{"compound": "rhombohedral WHgCs₂Cl₆", "space_group": "R3̄m", "method": "r2SCAN+U+rVV10 shifted to the HSE06 gap", "calculated onset above band gap [eV]": 0.22, "onset of direct absorption at 10 per μm [eV]": 3.65, "direct absorption at 589 nm [per μm]": 0.25, "efficiency of an ideal solar cell 0.5 μm thick by direct absorption [%]": 14.6}